DFT results

## AgPt2Cu (Pmmm, No. 47)
SevenNet-0 (machine-learned potential) results
volume per atom: 15.5 Å³ per atom

## La2Al2Ge2C (C2/m, No. 12)
r2SCAN meta-GGA results
solar-weighted absorptance of an optically thick sample: 53 %
daylight transmittance of a 10 nm film: 20 %
width of the hyperbolic region: 0.00 eV
absorptive part ε2 of the interband dielectric function averaged from 800 to 2500 nm: 13

## ErZrSb (I4/mmm, No. 139)
r2SCAN meta-GGA results
N_5d(EF) of Er in states/(eV·Er atom): 1.21
N_4d(EF) of Zr in states/(eV·Zr atom): 1.16
N_5s(EF) of Sb in states/(eV·Sb atom): 0.012
N_5p(EF) of Sb in states/(eV·Sb atom): 0.097

## B1 lead telluride, Te_i defect
r2SCAN+rVV10 with HSE06 band edges results
remark: further charges may be stable
transition level ε(2+/0) measured from the VBM: 0.19 eV
transition level ε(2+/0) measured down from the CBM: 0.95 eV

## Rb2RhTe3O12 (R-3m, No. 166)
HSE06 hybrid DFT results
maximum absolute site-projected moment within Rh spheres: 0.57 μB

## Ta2Ga (I4/mcm, No. 140)
r2SCAN meta-GGA results
shear elastic modulus: 131 GPa
elastic modulus: 324 GPa

## Mg5Se4Te (R3m)
PET-OMat-S (machine-learned potential) results
volume per atom: 28.4 Å³ per atom

## Ba2Ag3InSn4 (P-4m2, No. 115)
r2SCAN meta-GGA results
Re εr at 633 nm wavelength: 2.6
Im(ε) at 633 nm: 17